Simulation summary

| formula | space group | system | functional | result |
|---|---|---|---|---|
| AuSO4 | P-1 | at 300 K | r²SCAN+rVV10 | isochoric heat capacity 1.95 MJ/(m³ K) |
| orthorhombic Rb5GeP3 | Pnma, No. 62 | (1 0 1) face, outermost layer RbP, subsurface 2 Rb | r²SCAN+rVV10 | outer atoms move out from slab middle (P) -0.23 Å; outer atoms move out from slab middle (Rb) 0.57 Å |
| Fm-3m HfN (100)/P63mc BeO (10-10), lattice match 2 | - | - | r²SCAN+rVV10 | shortest distance across 1.80 Å; interface dipole 0.0343 eV |
| cubic AuPd3B | Pm-3m, No. 221 | - | r2SCAN meta-GGA | nearest neighbours (Pd–B) 2.08 Å; nearest neighbours (Pd–Au) 2.94 Å |
| orthorhombic Pu2AgKS4 | Cmcm, No. 63 | - | r2SCAN meta-GGA | distance to the next valence band of its spin 0.00 eV |
| monoclinic ZrSe3 (zirconium triselenide) | P21/m, No. 11 | - | r²SCANh | formation energy -1.3 eV per atom |
| orthorhombic Ru2ScSi | Cmcm, No. 63 | - | r2SCAN meta-GGA | shear modulus 87.0 GPa; Young's modulus 227 GPa; Poisson ratio 0.30; density 7.72 g/cm³; hydrostatic bulk modulus 190 GPa; universal anisotropy index 0.26 |
| AuGe2 | Pnnm | - | r2SCAN meta-GGA | nearest neighbours (Ge–Ge) 2.49 Å; nearest neighbours (Au–Ge) 2.55 Å |
| K3Tl2US6 | P-1 | - | r²SCAN+rVV10 | calculated band gap 0.4 eV |
| tetragonal AgReHf2 | P4/mmm, No. 123 | - | the Boltzmann equation for a metal (r²SCAN, scaled by Ziman's formula, with PBEsol's spin-orbit correction) | phonon-limited resistivity at 77 K by Ziman's formula in r2SCAN, with any correction for spin-orbit coupling 6.11 μΩ cm |
| monoclinic PuCdBa2O6 | P21/c, No. 14 | - | r²SCAN+U | volume 16 Å³ per atom |
| cubic CuTe3 | Im-3m, No. 229 | (1 1 0) face | r²SCAN+rVV10 | surface energy 0.3 J/m² |
| tetragonal SnIn4Ag3Ba2 | P-4m2, No. 115 | - | r2SCAN meta-GGA | formation energy -0.4 eV per atom |
| orthorhombic Ru3TaTi2 | Cmmm, No. 65 | - | DFT (PBEsol) | density of states within about 0.2 eV of the Fermi level 0.640 states/eV per atom; shear modulus (Hill average) 105.7 GPa; Young's modulus (Hill average) 277.7 GPa; Poisson's ratio (Hill average) 0.313; longitudinal speed of sound in a polycrystal 5.944 km/s; transverse speed of sound in a polycrystal 3.100 km/s |
| KC4O3SF9 | P-1 | - | r²SCAN+rVV10 | mean electron effective mass 2.80 electron masses |
| cubic SnPdMg | F-43m, No. 216 | - | r2SCAN meta-GGA | permittivity at 633 nm (ε1) -12; permittivity at 633 nm (ε2) 2.8 |